Computed values

Ti4C2SiSn (space group P-6m2) by PET-OMAD-S (machine-learned potential) → cell volume V (8 atoms) 108.5 Å³
MoSTe (space group R3m) by LDA → volume of the conventional unit cell (hexagonal axes, Z = 3) 179.9 Å³
B20 RuSi by HISS → volume of the unit cell (8 atoms) 101.2 Å³
ScAsO3 (space group R3c) by r2SCAN+D4 → cell volume V (hexagonal axes, 30 atoms) 369.9 Å³
ZrCu4Zn (space group F-43m) by r2SCAN-L → unit-cell volume (Z = 4) 331.9 Å³
MgLa2VO6 (space group R-3) by PBEsol → cell volume V (hexagonal axes) 350.3 Å³, number of atoms in the cell 30
Ba2ZnHgO4 (space group P2/m) by r2SCAN → cell volume 187.1 Å³, number of formula units Z 1
B2O3 (space group C2/m) by r2SCAN+rVV10 → cell volume V 186.4 Å³, number of atoms in the cell 20
Ca2Pt5Cu2In (space group P4/mbm) by r2SCAN → volume of the unit cell 342.4 Å³, number of formula units Z 2
Sr4Pt (space group Cmce) by r2SCAN+rVV10 → volume of the unit cell (20 atoms) 902.4 Å³
InAsAl2N4 (space group P-42m) by PW91 → unit cell volume 104.5 Å³, number of atoms in the cell 8
TiCrMn2Rh12 (space group I4/mmm) by r2SCAN → volume of the unit cell (32 atoms) 441.7 Å³
Zn3InN3 (space group P2) by r2SCAN → conventional cell volume 720.7 Å³, number of atoms in the cell 56
Cs2Sc2Co2O7 (space group C2/m) by PBE+U → volume of the conventional unit cell 586.6 Å³, number of atoms in the cell 26, volume per atom 22.56 Å³
chalcopyrite ZnSiP2 by r2SCAN+rVV10 → unit cell volume 300.3 Å³, number of atoms in the cell 16
BiCdF6 (space group R-3) by r2SCAN → unit cell volume (hexagonal axes, Z = 3) 423.1 Å³
SrPdSn3 (space group I4mm) by r2SCAN+rVV10+SOC → unit cell volume 259.4 Å³, number of formula units Z 2, volume per atom 25.94 Å³
Y2Sc2Si3 (space group P-6m2) by r2SCAN → cell volume V 178.1 Å³, number of formula units Z 1, volume per atom 25.44 Å³
Pt4S3Se5 (space group Pm) by HSE06+D3 → volume of the unit cell 239.9 Å³, number of formula units Z 1, volume per atom 19.99 Å³
ThOTe (space group P4/nmm) by PBEsol → unit cell volume 126.1 Å³, number of formula units Z 2
NbMn2 (space group P63/mmc) by BLYP → unit cell volume 165.1 Å³, number of atoms in the cell 12, volume per atom 13.76 Å³
Ti6PdAg (space group Pm-3) by LDA → unit cell volume 123.1 Å³, number of formula units Z 1
In6I3BrCl2 (space group C2/m) by r2SCAN+rVV10 → unit-cell volume (24 atoms) 817.7 Å³
NbAu (space group P4/mmm) by HSE06 → unit-cell volume 34.40 Å³, number of atoms in the cell 2
LiPbF5 (space group C2/c) by r2SCAN → volume of the conventional unit cell (Z = 4) 426.7 Å³
CuGePTe (space group R3m) by HSEsol → unit cell volume (hexagonal axes, 12 atoms) 268.8 Å³, volume per atom 22.40 Å³
LaPtGe3 (space group Fmm2) by SevenNet-l3i5 (machine-learned potential) → unit cell volume (Z = 4) 414.2 Å³, volume per atom 20.71 Å³
CsCdSb (space group P63/mmc) by HSEsol → volume of the unit cell 235.3 Å³, number of atoms in the cell 6, volume per atom 39.21 Å³
NaAgTe (space group Cmme) by LDA → cell volume 339.3 Å³, number of formula units Z 4
LuYSc2O6 (space group R-3) by r2SCAN → unit cell volume (hexagonal axes, 60 atoms) 768.6 Å³
ErYNCl3 (space group C2/m) by r2SCAN+rVV10 → unit cell volume (24 atoms) 524.6 Å³
ilmenite-type MnSnO3 by r2SCAN+U → cell volume (hexagonal axes) 363.0 Å³, number of atoms in the cell 30